Calculated properties

Calculations on Ti on Si's site next to interstitial C in 4H-SiC in P63mc with DFT-HSE06 (remark: shallow levels aren't counted) yield a highest stable q of 2 e and a q$_{min}$ (most negative stable charge) of -2 e.

With r2SCAN+SOC, we obtain for Zr2MnAu in P4/mmm a local orbital moment on Au for spin quantisation along the c axis of 0.003 μB and an orbital moment of Zr for a-axis magnetisation of -0.008 μB.

Calculations on valence-band holes in ScYO$_3$ in R$\bar{3}$ with r2SCAN+SOC yield a (S²σ/τ)_max at T = 300 K of 41 ×10¹⁰ W/(m K² s), a (S²σ/τ)_max at T = 600 K of 44 ×10¹⁰ W/(m K² s) and a (S²σ/τ)_max at T = 900 K of 43 ×10¹⁰ W/(m K² s).

With DFT-r2SCAN, we obtain for MgCu$_2$S$_2$ in P$\bar{3}$m1 a formation energy per atom of -0.74 eV per atom.

With r2SCAN+SOC, we obtain for negative charge carriers (e⁻) in HfSeS in P3m1 (remark: The undoped crystal's own electrons and holes change the coefficient by 10 μV/K or more up to 10¹⁸ per cm³ at 900 K, and the second set's often at heavier doping and lower temperature too. Those values hang on the gap, and on giving electrons and holes the same relaxation time. r2SCAN usually makes a gap too narrow. HSE06 gives these bands a gap of 1.28 eV) a maximum PF/τ at 300 K with a Seebeck coefficient of at least 100 μV/K in magnitude of 28 ×10¹⁰ W/(m K² s).

Calculations on a thin film exposing the (100) face of Pd$_2$Pt$_5$Fe$_5$ (≈12-Å-thick layer with the outermost Fe substituted by Ni, indices in the ordered crystal's lattice basis) with DFT-HSE06 yield a computed band gap of 0.00 eV.

Calculations on Mo$_2$WTa$_2$Si$_3$ in Ibam with DFT-r2SCAN yield an EFG V$_{zz}$ (Ta) of -5.10 ×10²¹ V/m², an EFG asymmetry (Ta) of 0.98, a modulus of the tantalum nuclear quadrupole coupling e²Qq/h of 391 MHz, a highest ν$_{NQR}$(Ta) of 75.1 MHz, an EFG V$_{zz}$ (W) of 18.6 ×10²¹ V/m² and an EFG asymmetry (W) of 0.77.

With DFT-r2SCAN, we obtain for Zr2CoSi2 in Immm (on the lattice of Zr2PdSi2) a frequency of the lowest Γ-point optical mode (negative values denote imaginary frequencies) of 149.9 1/cm.